First-principles data

Task: estimate the PET-OMat-S (machine-learned potential) result for R-MnO2 (remark: not the ground state).
Answer: unit cell volume 127.3 Å³ and number of formula units Z 4

Q: What does r2SCAN+rVV10 give for vacancy-ordered double perovskite Rb2TeCl6 (Fm-3m)?
A: The volume of the unit cell (36 atoms) is 1044 Å³ and the volume per atom is 29.00 Å³.

Task: estimate the PBEsol result for the scandium indium oxide Sc3InO (Pm-3m, No. 221).
Answer: unit cell volume (Z = 1) 84.77 Å³

Q: What does r2SCAN give for Cs2TlAgBr6 (Fm-3m)?
A: The unit cell volume (40 atoms) is 1389 Å³.

Task: estimate the LDA result for CuRbGeF6 (P312, No. 149).
Answer: cell volume V (Z = 1) 137.4 Å³

Q: What does MEAM (force field) give for Pd2Ni3 (C2/m)?
A: The cell volume V is 126.8 Å³ and the number of formula units Z is 2.

Q: What does PBEsol give for Sn3Pd6Sr3AsP2 (Fmm2, No. 42)?
A: The unit cell volume (Z = 4) is 1231 Å³.

Task: estimate the r2SCAN result for CaBa2C6O6N6 (R-3, No. 148).
Answer: conventional cell volume (hexagonal axes, Z = 3) 778.7 Å³

Q: What does r2SCAN+rVV10 give for Sr2Pb4I11Br (Pm)?
A: The unit cell volume is 769.0 Å³ and the number of formula units Z is 1.

Task: estimate the BLYP result for the potassium antimonide KSb (P2_1/c, No. 14).
Answer: conventional cell volume (16 atoms) 677.4 Å³

Q: What does PBEsol give for the Fe-Ni-Al compound Fe2NiAl3 (P4/mmm, No. 123)?
A: The unit cell volume (Z = 1) is 69.25 Å³ and the volume per atom is 11.54 Å³.

Q: What does AM05 give for YTiNi4Ga2 (P-6m2)?
A: The conventional cell volume (8 atoms) is 114.2 Å³ and the volume per atom is 14.28 Å³.

Task: estimate the PET-OMat-S (machine-learned potential) result for the titanium iridium silicide TiIrSi2 (Pmn2_1, No. 31).
Answer: unit-cell volume (Z = 2) 113.9 Å³ and volume per atom 14.23 Å³

Task: estimate the PBEsol result for ordered Ga0.75Al0.25N (Pm, No. 6).
Answer: unit cell volume (8 atoms) 89.09 Å³ and volume per atom 11.14 Å³

Task: estimate the PBE+U result for MnZn2O3 (Immm).
Answer: unit cell volume (Z = 2) 127.2 Å³

Q: What does r2SCAN give for the strontium bismuth titanium oxide Sr2Bi4Ti5O18 (P1, No. 1)?
A: The unit cell volume is 736.6 Å³, the number of formula units Z is 2 and the volume per atom is 12.70 Å³.

Task: estimate the r2SCAN result for MgHf2C (R3m).
Answer: unit cell volume (hexagonal axes) 218.8 Å³, number of formula units Z 3 and volume per atom 18.23 Å³

Task: estimate the HSE06 result for TiZr2GeO8 (Imm2, No. 44).
Answer: conventional cell volume 270.4 Å³ and number of formula units Z 2

Task: estimate the r2SCAN+rVV10 result for GaAlGeSiAs2 (P3m1).
Answer: conventional cell volume (6 atoms) 132.8 Å³

Task: estimate the PET-MAD-S 1.6+D3(BJ) (machine-learned potential) result for CaBiS2Br (C2/m).
Answer: cell volume (Z = 4) 538.9 Å³

Q: What does r2SCAN give for the Ru-Cu-Ga compound RuCuGa (P4/nmm, No. 129)?
A: The unit cell volume is 78.42 Å³ and the number of formula units Z is 2.

Q: What does AM05 give for B1 CdS?
A: The conventional cell volume (Z = 4) is 158.7 Å³.

Q: What does PBE give for the calcium manganese antimonide Ca5Mn2Sb6 (Pbam, No. 55)?
A: The volume of the unit cell (Z = 2) is 764.7 Å³ and the volume per atom is 29.41 Å³.

Q: What does GFN1-xTB (tight binding) give for CGe2Si5 (R3m, No. 160)?
A: The unit cell volume (hexagonal axes) is 473.1 Å³ and the number of formula units Z is 3.